Computed values

BeSb2 [P-3m1] was studied in r2SCAN+rVV10, where its net magnetic moment μ equals 0.0 μB/atom.
Within r2SCAN, without spin-orbit coupling, averaged at 300 K, NaBa2AgH6 [P4/mmm] is found to have an average effective mass of holes of 0.30 m_e.